According to r²SCAN, orthorhombic Ga2NiHo (Cmcm) has a states at the Fermi level per eV per atom of its element (Ho 5d) of 0.55, a states at the Fermi level per eV per atom of its element (Ni 3d) of 0.30, a states at the Fermi level per eV per atom of its element (Ga 4s) of 0.021 and a states at the Fermi level per eV per atom of its element (Ga 4p) of 0.24.
According to HSE06 with spin–orbit coupling, triclinic In3ZnAsSe4 (P1) has a undoped conductivity over relaxation time (900 K) of 0.00028 ×10¹⁸ per Ω m s.
At the HSE level, Fe_Al or Fe_Ga at the Al0.5Ga0.5As/GaAs(001) interface (1.56×10¹⁴/cm²) shows a segregation energy (from the interior of GaAs) of -0.01 eV, a segregation energy (from the interior of Al0.5Ga0.5As) of 0.00 eV, a partition energy (inside Al0.5Ga0.5As less inside GaAs) of -0.01 eV and a shift of the band offsets (Al0.5Ga0.5As less GaAs) of 0.02 eV.
According to r²SCAN, B1 indium nitride (-1% axial strain in the [111] direction) has an energy relative to the unstrained cell of 1.287 meV/atom and a uniaxial stress, positive in tension of -3.266 GPa.
At the r2SCAN+rVV10 level, Cs2TcIBr5 (I4mm) shows an electron density of states mass of 3.8 m_e, an effective density of conduction states at 300 K of 1.9e+20 per cm³, a distance to the next conduction band of its spin of 0.02 eV, a hole mass of 1.3 m_e, a hole density of states mass of 2.7 m_e and an effective density of valence states at 300 K of 1.1e+20 per cm³.
At the r2SCAN+rVV10 level, 72.2TiO2·18.3La2O3·9.5SiO2 glass (remark: a learned potential made the glass) shows a density of 4.638 g/cm³, a Young's modulus of 99.563 GPa, a mean coordination of the cations of 5.971, a mean bond length of 2.138 Å and a formation energy of -3.472 eV/atom.
At the r2SCAN+rVV10 level, monoclinic La3Te2S2 (C2/m) shows a permittivity at 633 nm (ε1) of 5.2 and a permittivity at 633 nm (ε2) of 2.0.
According to rev-vdW-DF2, ruarsite (RuAsS) has a volume of 16.6 Å³ per atom.
According to r²SCAN, Zr3Si (Pnma) has a mean Bader basin volume (Zr) of 19.5 Å³ and a mean Bader basin volume (Si) of 25.2 Å³.
At the r2SCAN+rVV10 with HSE06 band edges level, orthorhombic CaNb2O4(100) on top of cubic BaZrO3(100) shows a valence offset (film less substrate) of 3.48 eV and a conduction offset (film less substrate) of 0.890 eV.
At the r2SCAN and r2SCAN+rVV10 level, orthorhombic ScCuSrTeSe2 (Cmcm) shows a static dielectric constant of 19.2.
At the r2SCAN+rVV10 shifted to the HSE06 gap level, trigonal Li2TeBr6 (P-31m) shows a refractive index at long wavelengths of 2.35, an electronic permittivity of 5.52, a refractive index at 589 nm of 2.60, a birefringence at long wavelengths of 0.066, a birefringence at 589 nm of 0.084 and a Abbe number of 5.6.